DFT results

Within r²SCAN, TiNbSi [P6̄2m] is found to have an energy above the ground-state hull of 0.0 meV/atom, a cohesive energy of 5.98 eV/atom, a density of states at the Fermi level of 0.59 per eV per atom, a Sommerfeld constant without mass enhancement of 4.20 mJ/(mol K²) and a theoretical density of 5.90 g/cm3.
Within r²SCAN, Y₄Fe₂InGe₄ [C2/m] is found to have an energy above the ground-state hull of 11 meV/atom, a cohesive energy of 4.69 eV/atom, a density of states at the Fermi level of 0.38 per eV per atom, a Sommerfeld constant without mass enhancement of 9.9 mJ/(mol K²) and a theoretical density of 6.45 g/cm3.
Within r2SCAN+rVV10, Rb3CuHg2Cl9 [P-3m1] is found to have an energy above the ground-state hull of 39 meV/atom, a cohesive energy of 2.75 eV/atom, a density of states at the Fermi level of 0.11 per eV per atom, a Sommerfeld constant without mass enhancement of 4.1 mJ/(mol K²), a theoretical density of 4.35 g/cm3 and a formation energy E_f calculated with spin–orbit coupling (SOC) of -1.424 eV/atom.
Y₈Ni [P6̄2m] was studied in r²SCAN, where its energy above the ground-state hull equals 35 meV/atom, its cohesive energy equals 4.24 eV/atom, its density of states at the Fermi level equals 1.14 per eV per atom, its Sommerfeld constant without mass enhancement equals 24.12 mJ/(mol K²) and its theoretical density equals 4.73 g/cm3.
LiLaBi2 [P4/nmm] was studied in r2SCAN+rVV10, where its energy above the ground-state hull equals 0.0 meV/atom, its cohesive energy equals 3.64 eV/atom, its density of states at the Fermi level equals 0.32 per eV per atom, its Sommerfeld constant without mass enhancement equals 3.04 mJ/(mol K²), its theoretical density equals 8.29 g/cm3 and its formation energy E_f calculated with spin–orbit coupling (SOC) equals -0.899 eV/atom.
Ca2Pd3PtAs4 [P-4m2] was studied in r²SCAN, where its energy above the ground-state hull equals 93 meV/atom, its cohesive energy equals 4.13 eV/atom, its density of states at the Fermi level equals 0.41 per eV per atom, its Sommerfeld constant without mass enhancement equals 9.7 mJ/(mol K²), its theoretical density equals 7.76 g/cm3 and its formation energy E_f calculated with spin–orbit coupling (SOC) equals -0.764 eV/atom.
Ti4Nb2Ge3C3 [C2/c] was studied in r²SCAN, where its energy above the ground-state hull equals 18 meV/atom, its cohesive energy equals 6.30 eV/atom, its density of states at the Fermi level equals 0.41 per eV per atom, its Sommerfeld constant without mass enhancement equals 11.6 mJ/(mol K²) and its theoretical density equals 6.43 g/cm3.
La₂NiRhSi₄ [Amm2] was studied in r²SCAN, where its energy above the ground-state hull equals 51 meV/atom, its cohesive energy equals 5.44 eV/atom, its density of states at the Fermi level equals 0.50 per eV per atom, its Sommerfeld constant without mass enhancement equals 9.44 mJ/(mol K²) and its theoretical density equals 6.16 g/cm3.
Within r²SCAN, Pd₅PtZn₄ [P4/mmm] is found to have an energy above the ground-state hull of 42 meV/atom, a cohesive energy of 3.70 eV/atom, a density of states at the Fermi level of 0.30 per eV per atom, a Sommerfeld constant without mass enhancement of 7.0 mJ/(mol K²), a theoretical density of 11.61 g/cm3 and a formation energy E_f calculated with spin–orbit coupling (SOC) of -0.493 eV/atom.
Within r²SCAN, Rh₂NiGa [P4/mmm] is found to have an energy above the ground-state hull of 23 meV/atom, a cohesive energy of 4.98 eV/atom, a density of states at the Fermi level of 0.49 per eV per atom, a Sommerfeld constant without mass enhancement of 4.64 mJ/(mol K²) and a theoretical density of 10.7 g/cm3.
Sc₄Mg₅Ni₂ [P2/m] was studied in r²SCAN, where its energy above the ground-state hull equals 17 meV/atom, its cohesive energy equals 3.27 eV/atom, its density of states at the Fermi level equals 0.68 per eV per atom, its Sommerfeld constant without mass enhancement equals 17.7 mJ/(mol K²) and its theoretical density equals 2.98 g/cm3.
Within r2SCAN+rVV10, Tl₂PaZr₂Se₆ [C2/m] is found to have an energy above the ground-state hull of 56 meV/atom, a cohesive energy of 4.89 eV/atom, a density of states at the Fermi level of 0.27 per eV per atom, a Sommerfeld constant without mass enhancement of 7.2 mJ/(mol K²), a theoretical density of 6.89 g/cm3 and a formation energy E_f calculated with spin–orbit coupling (SOC) of -1.250 eV/atom.
MnPd₃Cu₂ [Cmmm] was studied in r²SCAN, where its energy above the ground-state hull equals 0.0 meV/atom, its cohesive energy equals 4.18 eV/atom, its density of states at the Fermi level equals 0.16 per eV per atom, its Sommerfeld constant without mass enhancement equals 2.22 mJ/(mol K²) and its theoretical density equals 10.1 g/cm3.
Within r²SCAN, Sc₂Pt₄AlGe [Amm2] is found to have an energy above the ground-state hull of 43 meV/atom, a cohesive energy of 5.92 eV/atom, a density of states at the Fermi level of 0.28 per eV per atom, a Sommerfeld constant without mass enhancement of 5.28 mJ/(mol K²), a theoretical density of 12.2 g/cm3 and a formation energy E_f calculated with spin–orbit coupling (SOC) of -1.108 eV/atom.
Sb₂Se [C2/m] was studied in r2SCAN+rVV10, where its energy above the ground-state hull equals 76 meV/atom, its cohesive energy equals 2.85 eV/atom, its density of states at the Fermi level equals 0.31 per eV per atom, its Sommerfeld constant without mass enhancement equals 2.22 mJ/(mol K²), its theoretical density equals 6.23 g/cm3 and its formation energy E_f calculated with spin–orbit coupling (SOC) equals -0.080 eV/atom.
Within r²SCAN, Ca₃Cu₆Zn₂ [Im3̄m] is found to have an energy above the ground-state hull of 34 meV/atom, a cohesive energy of 3.10 eV/atom, a density of states at the Fermi level of 0.47 per eV per atom, a Sommerfeld constant without mass enhancement of 12.3 mJ/(mol K²) and a theoretical density of 5.49 g/cm3.